DFT results

CoInF$_{6}$ in P$\bar{1}$, at T = 300 K; r2SCAN+U; isochoric heat capacity Cv: 2.68 MJ/(m³ K)
lithium dihydrogen phosphite in Pna2$_{1}$, at T = 300 K; r2SCAN; isochoric heat capacity Cv: 2.10 MJ/(m³ K)
Th2O(PO4)2 in Cmce, at 300 K; r2SCAN; isochoric heat capacity Cv: 1.74 MJ/(m³ K)
rhenium nitride tetrachloride in I4, at T = 600 K; r2SCAN+rVV10; isochoric heat capacity Cv: 1.75 MJ/(m³ K)